Computed values

HSE run on Rb3KNa2Li2Te4 (space group Fmm2) finished: unit cell volume = 1666 Å³, number of atoms in the cell = 48
PET-OMat-S (machine-learned potential) run on Fe4Co3 (space group R-3m) finished: unit cell volume (hexagonal axes) = 241.0 Å³, number of formula units Z = 3
HSE run on Ti4RuCu3 (space group P4mm) finished: unit cell volume (Z = 1) = 115.7 Å³
SevenNet-l3i5 (machine-learned potential) run on lead chloride (space group P21/m) finished: unit cell volume (Z = 2) = 184.9 Å³
PET-OMat-S (machine-learned potential) run on ZrPt8 (space group I4/mmm) finished: unit cell volume (Z = 2) = 288.3 Å³
PET-OMat-S (machine-learned potential) run on Cs2Na3LiBiAs (space group Pm) finished: unit cell volume (8 atoms) = 295.1 Å³, volume per atom = 36.89 Å³
GGA-PBEsol run on Cd3ZnS3Se (space group Imm2) finished: unit cell volume = 768.6 Å³, number of formula units Z = 4
r²SCAN run on TiGeSi2O8 (space group Pm) finished: unit cell volume (12 atoms) = 106.0 Å³
r2SCAN+rVV10 run on ZrSiSe4 (space group I41/acd) finished: unit cell volume = 2343 Å³, number of atoms in the cell = 96, volume per atom = 24.41 Å³
r2SCAN+D4 run on Be2Zn3S5 (space group R3m) finished: unit cell volume (hexagonal axes, Z = 3) = 519.7 Å³, volume per atom = 17.32 Å³
r2SCAN+rVV10 run on magnesium peroxide (space group I4/mcm) finished: unit cell volume (12 atoms) = 102.4 Å³
r²SCAN run on Co3Ag2Ru3 (space group P3m1) (remark: not the ground state) finished: unit cell volume (8 atoms) = 108.7 Å³
r2SCAN+U run on Cs2MnFeO4 (space group I-4) finished: unit cell volume (Z = 2) = 289.1 Å³
r²SCAN run on Rb2MoCl4Br2 (space group I4/mmm) finished: unit cell volume = 544.3 Å³, number of formula units Z = 2, volume per atom = 30.24 Å³
r2SCAN-L run on SiC (space group P3m1) finished: unit cell volume (Z = 5) = 103.3 Å³
GGA-PBE run on CsFeO2 (space group I-42d) finished: unit cell volume (Z = 4) = 299.4 Å³
PET-MAD-S 1.6 (machine-learned potential) run on tetragonal perovskite strontium molybdate(IV) finished: unit cell volume (Z = 4) = 250.4 Å³
r²SCAN run on LiCaSnN (space group I4mm) finished: unit cell volume (Z = 2) = 139.4 Å³, volume per atom = 17.43 Å³
WC run on NiCdAl4 (space group C2/m) finished: unit cell volume (12 atoms) = 213.1 Å³
MACE-MPA-0 (machine-learned potential) run on Ir3GaGe2 (space group P6/mmm) finished: unit cell volume = 102.7 Å³, number of formula units Z = 1
r²SCAN run on Ca2AlNS2 (space group Cmc21) finished: unit cell volume = 509.0 Å³, number of atoms in the cell = 24, volume per atom = 21.21 Å³
PET-OMat-S (machine-learned potential) run on SrCaHfBiO6 (space group F-43m) finished: unit cell volume = 612.4 Å³, number of formula units Z = 4
PET-OMAD-S (machine-learned potential) run on AuCu3-type YTl3 (space group Pm-3m) finished: unit cell volume = 102.2 Å³, number of formula units Z = 1
HISS run on Ta3W2Cu (space group P4/mmm) finished: unit cell volume (Z = 1) = 97.57 Å³
r2SCAN+rVV10 run on matlockite-type lanthanum oxychloride finished: unit cell volume = 116.0 Å³, number of atoms in the cell = 6, volume per atom = 19.34 Å³
r2SCAN+U+rVV10 run on FeSbO3 (space group R3m) finished: unit cell volume (hexagonal axes, 15 atoms) = 194.6 Å³
MACE-MPA-0 (machine-learned potential) run on AlGaSb2 (space group Cm) finished: unit cell volume (32 atoms) = 954.0 Å³
GGA-PBEsol run on Al3B3P4As2 (space group P3m1) finished: unit cell volume (12 atoms) = 198.2 Å³
HSE run on Nb3CN2 (space group Amm2) finished: unit cell volume = 138.1 Å³, number of atoms in the cell = 12
r²SCAN run on Ce2Ru5Si4 (space group Fmmm) finished: unit cell volume = 754.2 Å³, number of atoms in the cell = 44
GGA-PBEsol run on Zn2SSe (space group P-4m2) finished: unit cell volume = 82.77 Å³, number of formula units Z = 1, volume per atom = 20.69 Å³
MACE-MPA-0 (machine-learned potential) run on NaCrSe2 (space group R-3m) finished: unit cell volume (hexagonal axes) = 255.2 Å³, number of formula units Z = 3